Calculated properties

Compound; Space group; Method; Result
monoclinic BaNbV2O8; C2/m; r²SCAN+U; "convex hull distance ΔE_hull 65 meV atom⁻¹; DOS at the Fermi level 0.15 per eV per atom; bare linear specific-heat coefficient γb 4.3 mJ/(mol K²); density ρ 3.94 g/cm^3"
monoclinic KLiN2H4S2O6; P21; r²SCAN; "vibrational entropy S_vib at T = 50 K 30 J/(mol K); vibrational entropy S_vib at T = 100 K 86 J/(mol K); vibrational entropy S_vib at T = 200 K 181 J/(mol K); vibrational entropy S_vib at T = 298 K 258 J/(mol K); vibrational entropy S_vib at T = 600 K 440 J/(mol K); vibrational entropy S_vib at T = 1000 K 605 J/(mol K)"